Simulation summary

compound & space group & method & result \\
\hline
MgZn & Amm2 & DFT-r2SCAN & conventional cell volume 71.88 Å³; number of formula units Z 2 \\
V$_4$Co$_5$Sb$_5$ & I$\bar{4}$ & DFT-r2SCAN & conventional cell volume (Z = 2) 468.2 Å³ \\
Mo3WSi8 & Immm & PET-MAD-S 1.6 (machine-learned potential) & conventional cell volume 319.0 Å³; number of atoms in the cell 24 \\
CaLa$_2$ZrO$_6$ & P2$_1$/c & DFT-PBEsol & conventional cell volume (20 atoms) 285.5 Å³ \\
rock-salt GeSe & - & PET-OMAD-S (machine-learned potential) & conventional cell volume 172.0 Å³; number of atoms in the cell 8 \\
Ir6Be5Si & Immm & DFT-r2SCAN & conventional cell volume (Z = 2) 267.1 Å³ \\
SnGe$_2$Pb$_5$ & R3m & DFT-r2SCAN & conventional cell volume (hexagonal axes) 865.4 Å³; number of formula units Z 3 \\
PtSbSe & R3 & DFT-r2SCAN & conventional cell volume (hexagonal axes) 782.3 Å³; number of atoms in the cell 36; volume per atom 21.73 Å³ \\
K3NiFeO4 & Cmcm & PBE+U & conventional cell volume (36 atoms) 610.9 Å³; volume per atom 16.97 Å³ \\
MgZn4S4Se & R3m & MACE-MPA-0 (machine-learned potential) & conventional cell volume (hexagonal axes, 30 atoms) 646.2 Å³; volume per atom 21.54 Å³ \\
NaInSnTe$_4$ & I$\bar{4}$ & DFT-PBEsol & conventional cell volume 514.2 Å³; number of atoms in the cell 14 \\
Mg$_2$Cd$_2$HgSe$_5$ & P3m1 & PET-MAD-S 1.6 (machine-learned potential) & conventional cell volume (20 atoms) 561.1 Å³; volume per atom 28.06 Å³ \\